Calculated properties

At the DFT (r2SCAN) level, Ir4NiCo (#36) shows an energy above hull of 57 meV/atom, a cohesive energy of 6.26 eV/atom, a states at Fermi level of 1.10 per eV per atom, an unenhanced Sommerfeld coefficient of 15.60 mJ/(mol K²), a density of 18.62 g/cm³ and a formation energy with spin-orbit coupling of 0.035 eV/atom.
According to DFT (r2SCAN), Zn5Ir5La2 (#47) has an energy above hull of 26 meV/atom, a cohesive energy of 4.77 eV/atom, a states at Fermi level of 0.57 per eV per atom, an unenhanced Sommerfeld coefficient of 16.2 mJ/(mol K²), a density of 12.51 g/cm³ and a formation energy with spin-orbit coupling of -0.532 eV/atom.
At the PBEsol+DMFT level, a (010)-oriented film of Co2IrW (thickness ≈ 9 Å, indexed as {10-10} in the underlying hexagonal cell, Ru substituted for the outermost Ir) shows an electronic heat capacity coefficient γ of 19.408 mJ/(mol K²).
At the r2SCAN+rVV10 level, EuNaFr2I6 (#225) shows an energy above hull of 17 meV/atom, a states at Fermi level of 0.61 per eV per atom, an unenhanced Sommerfeld coefficient of 14.3 mJ/(mol K²), a density of 5.01 g/cm³ and a formation energy with spin-orbit coupling of -1.558 eV/atom.